{"formula": "Pt₆CrTi", "sg": "P4/mmm", "xc": "r²SCAN + spin-orbit coupling", "magnetization due to electron spin [T]": 0.32}